Compound  Space group  Case  Theory  Remark  Result
BiRb<sub>3</sub>Cl<sub>6</sub>  P2<sub>1</sub>/c  -  r2SCAN+rVV10  -  mean Bader basin volume (Rb) 28.7 Å³; mean Bader basin volume (Bi) 20.1 Å³; mean Bader basin volume (Cl) 37.2 Å³
NbRh6Ir2  C2/m  -  r2SCAN  -  field gradient Vzz (Nb) 2.19 ×10²¹ V/m²; field gradient's asymmetry (Nb) 0.38; quadrupole coupling size (Nb) 16.9 MHz; highest NQR line (Nb) 2.79 MHz
Nb<sub>13</sub>LiO<sub>33</sub>  C2/m  -  r2SCAN  -  electron effective mass 1.00 electron masses
WTa<sub>3</sub>S<sub>6</sub>  R3  uniaxial [11-20] strain of +2.4%, laterally clamped  HSE06  -  density of states within about 0.2 eV of the Fermi level 0.400 states/eV per atom
AuAgLi<sub>4</sub>Sb<sub>2</sub>  P-4m2  1/1 SL  PET-MAD-S 1.6 (machine-learned potential)  -  shear modulus (Hill average) 21.94 GPa; Young's modulus (Hill average) 57.65 GPa; Poisson's ratio (Hill average) 0.314; longitudinal speed of sound in a polycrystal 3.474 km/s; transverse speed of sound in a polycrystal 1.810 km/s; elastic Debye temperature 230.7 K
HfNiPtCu  I-4m2  -  r2SCAN  -  interband ε2 (0.5 eV) 1.6; interband ε2 (0.75 eV) 2.8; interband ε2 (1 eV) 11; interband ε2 (1.25 eV) 29; interband ε2 (1.5 eV) 27; interband ε2 (2 eV) 23
FeMg<sub>2</sub>SbO<sub>6</sub>  R3  -  r2SCAN+U and HSE06  -  elastic constant (C11) 320 GPa; elastic constant (C12) 126 GPa; elastic constant (C13) 107 GPa; elastic constant (C33) 296 GPa; elastic constant (C44) 94.6 GPa; elastic constant (C14) 8.7 GPa
AuSiP  R3m  hole carriers  HSE06 + SOC  -  highest power factor over relaxation time (300 K) 110 ×10¹⁰ W/(m K² s); highest power factor over relaxation time (600 K) 200 ×10¹⁰ W/(m K² s); highest power factor over relaxation time (900 K) 260 ×10¹⁰ W/(m K² s)
TlBiVCl6  P-31c  -  r2SCAN+U+rVV10  -  field gradient Vzz (Tl) -2.58 ×10²¹ V/m²; field gradient's asymmetry (Tl) 0.00; field gradient Vzz (Bi) 6.45 ×10²¹ V/m²; field gradient's asymmetry (Bi) 0.02; quadrupole coupling size (Bi) 65.8 MHz; highest NQR line (Bi) 11.0 MHz
SnRhTe<sub>4</sub>  C2/m  -  r2SCAN+rVV10  -  field gradient Vzz (Rh) -2.03 ×10²¹ V/m²; field gradient's asymmetry (Rh) 0.70; field gradient Vzz (Sn) -6.19 ×10²¹ V/m²; field gradient's asymmetry (Sn) 0.28
CuPtCa  Imma  -  r2SCAN  metallic, and in good metals electrons carry most of the heat  bulk over shear modulus 2.33; longitudinal sound speed 4.32 km/s; transverse sound speed 2.25 km/s; mean sound speed 2.52 km/s; Debye temperature 289 K; minimum lattice thermal conductivity 0.73 W/(m K)
Si<sub>2</sub>Se  Cmcm  fluorine-for-selenium substitution (F<sub>Se</sub>)  r2SCAN+rVV10 with HSE06 band edges  -  transition level above valence band (0/-1) 0.44 eV; transition level below conduction band (0/-1) 0.06 eV
Rh<sub>3</sub>Lu<sub>5</sub>  P6<sub>3</sub>/mcm  -  r2SCAN  -  states at the Fermi level per eV per atom of its element (Lu 5d) 0.62; states at the Fermi level per eV per atom of its element (Lu 4f) 0.003; states at the Fermi level per eV per atom of its element (Rh 4d) 0.26
a-Ta<sub>0.2857</sub>O<sub>0.7143</sub>  -  gold-for-tantalum substitution (Au<sub>Ta</sub>), average over sites  HSE06  this method missed its lab check; a learned potential made the glass  vertical level above valence band (charge -2 to -3) 4.80 eV; vertical level below conduction band (charge -2 to -3) 0.08 eV; vertical level above valence band (charge -3 to -2) 1.55 eV; vertical level below conduction band (charge -3 to -2) 3.34 eV; vertical level above valence band (charge -3 to -4) 4.45 eV; vertical level below conduction band (charge -3 to -4) 0.43 eV
Cu<sub>2</sub>LiBa  R3m  -  r2SCAN+D3(BJ)  -  computed band gap 0.0 eV
film of fcc Pt (111) on hexagonal MoTe<sub>2</sub> (0001)  -  -  r2SCAN+rVV10  this method failed a lab check: work of separation  work of separation 1.30 J/m²
SnPd<sub>4</sub>Ca<sub>2</sub>Ge<sub>3</sub>  P-4m2  -  r2SCAN  -  electrons per atom (filled shells, Ge 4s) 1.5; band centre from the Fermi level (filled shells, Ge 4s) -8.83 eV; electrons per atom (filled shells, Ge 4p) 3.1; band centre from the Fermi level (filled shells, Ge 4p) -3.20 eV
Al<sub>8</sub>Au<sub>3</sub>CuCa  C2/m  -  MACE-MPA-0 (machine-learned potential)  -  elastic Debye temperature 302.2 K
BaSe3  Cmcm  -  HSE06  -  hole mass (harmonic mean over directions) 0.640 m_e
Fm-3m KBr(110) on Pm-3m CsPbCl3(110)  -  -  r2SCAN+rVV10 with HSE06 band edges  -  valence offset (film less substrate) -1.63 eV; conduction offset (film less substrate) 2.33 eV
GaMg<sub>2</sub>AgTe<sub>4</sub>  I-42m  -  r2SCAN+rVV10  -  electrons' distance to the next band at their edge 0.87 eV; holes' least distance to the next band, among the states near their edge 0.03 eV; hole mass in the lightest direction 0.73 mₑ; hole mass in the heaviest direction 0.83 mₑ; distance from the holes' edge to the other spin's 0.00 eV; holes' distance to the next band at their edge 0.10 eV
Na<sub>2</sub>Te<sub>2</sub>O<sub>5</sub>  C2/c  fluorine-for-oxygen substitution (F<sub>O</sub>), 8f lattice site located at 0.15, 0.5, 0.25  r2SCAN with HSE06 band edges  -  transition level above valence band (+1/-1) 2.66 eV; transition level below conduction band (+1/-1) 1.43 eV
Ti<sub>9</sub>O<sub>17</sub>  P-1  -  HISS  -  computed band gap 0.0 eV
ZnFeLa<sub>4</sub>  C2/c  -  r2SCAN  metallic, and in good metals electrons carry most of the heat  bulk over shear modulus 2.38; longitudinal sound speed 2.74 km/s; transverse sound speed 1.42 km/s; mean sound speed 1.59 km/s; Debye temperature 153 K; minimum lattice thermal conductivity 0.32 W/(m K)
TlYSeTe  P-6m2  -  r2SCAN+rVV10  -  formation energy -1.4 eV per atom
CuBSSe  I2<sub>1</sub>2<sub>1</sub>2<sub>1</sub>  -  WC  -  computed band gap 1.5 eV
BiCdRbI<sub>6</sub>  P312  at p = 4.5 GPa  r2SCAN  -  change in volume -19.63 %
ZnPdMgSc  F-43m  -  r2SCAN  -  volume 17 Å³ per atom
InZn<sub>2</sub>AgS<sub>4</sub>  I-42m  -  r2SCAN with the gap of HSE06, with independent particles  -  highest principal refractive index at 1550 nm 2.41
Li2Mg2(SO4)3  Pbcn  Li vacancy  r2SCAN with HSE06 band edges  further charges may be stable  zero phonon line (electron capture at charge 0) 5.72 eV; relaxation energy (electron capture at charge 0) 1.46 eV; mean phonon energy (electron capture at charge 0) 91 meV; lower bound on the Huang Rhys factor (electron capture at charge 0) 16.1; classical barrier to nonradiative capture (electron capture at charge 0) 3.11 eV; emission peak if radiative (electron capture at charge 0) 4.26 eV
In<sub>2</sub>AuAg<sub>3</sub>MgCa  R3m  R3m ordered phase, 50% dissimilar pairs  PBEsol  -  volume 20 Å³ per atom
monoclinic CsZn₄BO₁₁P₂  P2₁/m  -  r2SCAN  -  energy above hull 0.0 meV/atom; cohesive energy 4.87 eV/atom; density 3.82 g/cm³